DFT results

r²SCAN with spin-orbit coupling gives Tl₃AsS₃ (R3m, #160) a VBM spin splitting (r2SCAN) of 0.000 meV, a Rashba parameter at the VBM (r2SCAN) of 0.03 eV Å, a spin splitting at the bottom of the conduction band with the r2SCAN meta-GGA of 5 meV, a r²SCAN conduction-band-edge Rashba constant of 0.21 eV Å and a r²SCAN single-axis weight of the spin polarisation at the bottom of the conduction band of 50 %. r2SCAN gives AlSnAsO₆ (P312, #149) an average volume per atom of 9.8 Å³ per atom.